| Crystal | Space group | Case | Method | Remark | Result |
|---|---|---|---|---|---|
| non-crystalline germanium-selenium-sulfur (36 at.% Ge, 42 at.% Se and 22 at.% S) | - | - | r2SCAN+rVV10 | a learned potential made the glass | harmonic heat capacity (500 K) 0.365 J/(g K); harmonic heat capacity (600 K) 0.368 J/(g K) |
| beta-AgVO3 | Cm | V vacancy, site 2a at 0.87 0 0.3, in equilibrium with the phases into which the crystal would decompose | r2SCAN with HSE06 band edges | further charges may be stable | formation energy with Fermi level at valence band top (charge +1) 4.94 eV; formation energy with Fermi level at valence band top (charge -1) 5.19 eV; formation energy with Fermi level at valence band top (charge -2) 7.31 eV; formation energy with Fermi level at valence band top (charge -3) 9.99 eV; formation energy with Fermi level at valence band top (charge -4) 12.03 eV; formation energy with Fermi level at valence band top (charge -5) 14.69 eV |
| PuK₅O₆ | C2/m | - | r2SCAN+U | - | electrons per atom (filled shells, O 2p) 4.8; band centre from the valence band top (filled shells, O 2p) -1.31 eV |
| C₇H₁₁N₃O₃ | P-1 | - | r2SCAN+rVV10 | - | nearest neighbours (H–O) 0.98 Å; nearest neighbours (H–N) 1.03 Å; nearest neighbours (C–H) 1.09 Å; nearest neighbours (O–N) 1.23 Å; nearest neighbours (C–N) 1.32 Å; nearest neighbours (C–C) 1.41 Å |
| TiCu2Al | Fm-3m | +1% biaxial strain in the (110) plane | PET-OMAD-S (machine-learned potential) | - | lowest optical phonon at the zone centre (negative if imaginary) 122.7 cm⁻¹ |
| RhRb₄GeCl₁₂ | P4/mmm | - | r2SCAN+rVV10 | - | Neel temperature 20 K; mean field temperature 48 K; Curie Weiss temperature -48 K; magnon bandwidth 25 meV; fastest magnon speed 18 km/s |
| AgMg₅Y₆ | Cmmm | - | DFT-r2SCAN | - | mean Bader basin volume (Y) 22.5 Å³; mean Bader basin volume (Mg) 30.1 Å³; mean Bader basin volume (Ag) 38.7 Å³ |
| chalcopyrite AlAgTe₂ | - | vacancy on the Ag sublattice, optimal growth conditions for forming the defect | r2SCAN+rVV10 with HSE06 band edges | - | formation energy with Fermi level at valence band top (charge 0) 0.68 eV; formation energy with Fermi level at valence band top (charge -1) 0.75 eV |